{"formula": "CdZnSe₂", "sg": "I-42d", "case": "In replacing Cd", "xc": "DD-RSH-CAM", "transition level above valence band (+1/0) [eV]": 2.44, "transition level below conduction band (+1/0) [eV]": 0.02}
{"formula": "delafossite AgInO₂", "case": "Pm replacing Ag", "xc": "DFT-HSE06", "remark": "further charges may be stable; 4f levels left out", "transition level above valence band (+2/+1) [eV]": 1.37, "transition level below conduction band (+2/+1) [eV]": 0.25, "transition level above valence band (+1/0) [eV]": 1.56, "transition level below conduction band (+1/0) [eV]": 0.06}
{"formula": "La₃YO₆", "sg": "R-3", "case": "vanadium replacing Y, site 3a at 0 0 0", "xc": "DFT-HSE06", "transition level above valence band (+2/+1) [eV]": 1.71, "transition level below conduction band (+2/+1) [eV]": 3.68, "transition level above valence band (+1/0) [eV]": 2.70, "transition level below conduction band (+1/0) [eV]": 2.68, "transition level above valence band (0/-1) [eV]": 4.08, "transition level below conduction band (0/-1) [eV]": 1.30}
{"formula": "ZnGa₄As₄S", "sg": "R3m", "case": "N replacing S", "xc": "DFT-HSE06", "transition level above valence band (0/-1) [eV]": 0.04, "transition level below conduction band (0/-1) [eV]": 1.39}